At the MS-PBEl level, Rh2 Si1 Zn1 (P4/mmm) shows a cell volume (4 atoms) of 52.00 Å³.
According to r2SCAN, Ge1 Hf1 O4 (P-6m2) has a cell volume of 301.8 Å³ and a number of formula units Z of 2.
According to r2SCAN+rVV10, Br1 Ce1 Cl3 (C2/m) has a cell volume of 538.0 Å³ and a number of formula units Z of 4.
According to r2SCAN, Nb1 Ni2 Si3 (Cm) has a cell volume of 168.6 Å³ and a number of formula units Z of 2.